Computed values

At the r²SCAN level, Ir5MgV4 (P4/mmm) shows a V 3d partial density of states at the Fermi level per eV per V atom of 1.06 and an Ir 5d partial density of states at the Fermi level per eV per Ir atom of 0.37.

At the r²SCAN level, AgC3Ti4 (P63/mmc) shows an average net Bader charge per Ti atom of 1.65 e, an average net Bader charge per Ag atom of -0.86 e and an average net Bader charge per C atom of -1.91 e.

According to r²SCAN+U, low-temperature clinopyroxene CrLiO6Si2 has a shear modulus of 80.4 GPa, a modulus of elasticity of 194 GPa, a lateral contraction ratio ν of 0.20, a crystallographic density D_x of 3.47 g/cc, a bulk modulus B of 106 GPa and a universal elastic anisotropy (A_U) of 0.33.

At the HSE level, a Zr vacancy defect (VZr) in Hf7O16Zr (P-1) (remark: further charges may be stable) shows a (0/+1) defect level above the top of the valence band of 0.63 eV, a (0/+1) defect level below the bottom of the conduction band of 4.96 eV, a (−4/0) defect level above the top of the valence band of 1.95 eV and a (−4/0) defect level below the bottom of the conduction band of 3.63 eV.

At the HSE level, As2Mn2Zn (Ibam) shows a computed direct band gap of 1.80 eV.

At the r²SCAN+rVV10 with HSE06 band edges level, Sb on the Te site (SbTe) in m-gallium telluride (atomic position 4i: 0.34, 0, 0.32) shows an unpaired-electron count n_unp at a net charge of 0 of 1 and an unpaired-electron count n_unp at a net charge of -1 of 0.00.

At the r²SCAN level, AgCrF2Te (P4/mmm) (remark: without LO-TO splitting) shows an ω_max(Γ) of 472 1/cm.

At the GGA-PBEsol level, Ta2NbPd (P4/mmm) shows a Debye temperature from elastic constants of 297.3 K.

At the r²SCAN+rVV10 level, CsLiSe2Tl2 (Pmc21) shows an E_f of -0.9 eV atom⁻¹.

At the HSE level, RuScZn5 (P4/mmm) (biaxial ε_∥ = +2.4%, (001) plane) shows a computed band gap of 0.0 eV.

At the r²SCAN level, half-Heusler CoSnTa shows a hole effective mass (harmonic mean over directions) of 1.201 m0.

At the r²SCAN, against HSE06's band edges level, an interstitial H atom (H_{i}) in Ag2Al2SSe3 (C2) shows a donor level below the CBM of 0.96 eV, a trap depth of the deepest defect level, relative to the nearest band edge of 0.96 eV, an acceptor level above the VBM of 1.54 eV and a H⁺ interstitial formation energy at the valence band edge of 0.42 eV.

According to r²SCAN with HSE06 band edges, the Ta/GaP (110) contact (remark: this method failed a lab check: a barrier's change between two contacts on one III–V crystal; this method failed a lab check: a barrier's change between two nitrides or other such compounds on Si or Ge) has an electron Schottky barrier of 1.45 eV and a hole Schottky barrier of 0.784 eV.

According to r²SCAN, a (101) slab of indium sulfide iodide (P21/c) has a surface energy of 0.1 J m-2.

According to r²SCAN+U, Cr2FrGaO8 (P-3) has an energy above the ground-state hull of 0.0 meV/atom, a crystallographic density D_x of 4.32 g/cc and a formation energy with SOC of -1.889 eV atom⁻¹.

According to r²SCAN, YCrO3 (R-3c) has a Néel temperature of 156 K, a mean-field critical temperature of 217 K, a T_CW of -229 K, a magnon bandwidth of 40 meV and a highest magnon speed of 13 km/s. Measurements on YCrO3 (orthorhombic distorted perovskite, Pnma) find a Néel temperature of 141 K (with weak ferromagnetism).

At the r²SCAN level, NaLiMnSe2 (P3m1) shows a T_CW of -374 K.

According to r²SCAN shifted to the HSE06 gap, LuCu2O4 (I41/a) has a long-wavelength refractive index of 2.63, an ε_∞ of 6.94, an index of refraction n for 589 nm light of 3.64, a long-wavelength refractive-index anisotropy of 0.589, a birefringence Δn at 589 nm of 0.762 and a photon energy at which the direct absorption coefficient reaches 1 μm⁻¹ of 1.89 eV.

According to r²SCAN+rVV10, BiCuS2 (Pnma) (300 K) has a median velocity of phonons carrying heat along the worst-conducting direction of 1.2 km/s and a median relaxation time of heat-carrying phonons along the lowest-κ direction of 47 ps.

At the r²SCAN+U shifted to the HSE06 gap level, HfO6ScV2 (P1) shows a computed absorption threshold measured from the band-gap energy of 0.07 eV, a photon energy at which the direct absorption coefficient reaches 10 μm⁻¹ of 1.78 eV and a η_max of an ideal 0.5 μm thick solar cell (direct transitions only) of 17.2 %.

According to r²SCAN+rVV10, La6MnSb2 (P-62m) has a net magnetization of 0.049 T and a spin polarization at the Fermi level of 17 %.

According to r²SCAN, 6H-Ba3O9Sb2Zn (600 K) has a lattice contribution to the thermal conductivity parallel to a of 1.2 W/m-K, a LTC along the b-axis of 1.2 W/m-K and a lattice thermal conductivity along the c axis of 1.3 W/m-K.

At the r²SCAN level, AgMnSnS4 (Imma) (at 300 K) shows a lattice thermal conductivity κ_L of 2.2 W/m-K, a phonon thermal conductivity of the isotopically pure crystal of 2.2 W/m-K, a κ_ph with boundary scattering for 100 nm grains of 1.5 W/m-K, a lattice thermal diffusivity of 1.2 mm²/s, a C_V per unit volume of 1.81 MJ/(m³ K) and a heat-capacity-weighted phonon–phonon linewidth in per cent of frequency of 2.9.

According to r²SCAN, Au2Ti5V (P-4m2) has a number of 3d electrons per titanium atom in filled states of 3.0, a normalized first moment of the occupied Ti 3d projected density of states about E_F of -1.27 eV, a number of 3d electrons per vanadium atom in filled states of 3.9, a normalized first moment of the occupied V 3d projected density of states about E_F of -1.29 eV, a number of 5d electrons per gold atom in filled states of 9.4 and a normalized first moment of the occupied Au 5d projected density of states about E_F of -5.60 eV.

According to r²SCAN, Bi2InPd7Sb2 (C2/m) has a spectral width of the hyperbolic regime of 0.00 eV and an average imaginary part of the interband relative permittivity (800–2500 nm) of 52.

According to r²SCAN with HSE06 band edges, an interstitial H atom (H_{i}) in zinc selenide (growth conditions giving the lowest defect formation energy) has a defect formation energy at mid-gap of 2.05 eV.

According to HSE, CeThN2Te (I4mm) has a computed band gap of 1.6 eV.

At the r²SCAN+rVV10 shifted to the HSE06 gap level, K2CeHo2S6 (C2/m) (remark: 4f levels left out) shows a computed absorption threshold measured from the band-gap energy of 0.17 eV, a photon energy at which the direct absorption coefficient reaches 10 μm⁻¹ of 2.86 eV, an α_dir(589 nm) of 0.00 per μm and a η_max of an ideal 0.5 μm thick solar cell (direct transitions only) of 8.7 %.

At the r²SCAN level, zinc silicate-V shows a b-axis electron effective mass of 0.33 m0, an electron effective mass m_e* along the a direction of 0.33 m0 and a m_e*[001] of 0.35 m0.

According to HSE, CoLa2Sn (R3m) (remark: without LO-TO splitting) has an ω_max(Γ) of 190 1/cm.

At the strained cells' levels (r²SCAN, without spin-orbit coupling) level, Y3Au3Bi4 (I-43d) (temperature: 300, bands: hse06, carriers: holes, doping: 19) shows a valence-band deformation potential of 0.7 eV.

At the r²SCAN+rVV10 level, TlAgZn2Cl6 (C2/c) shows an energy above the ground-state hull of 41 meV/atom, a cohesive energy of 2.88 eV atom⁻¹, a crystallographic density D_x of 4.06 g/cc and a formation energy with SOC of -1.182 eV atom⁻¹.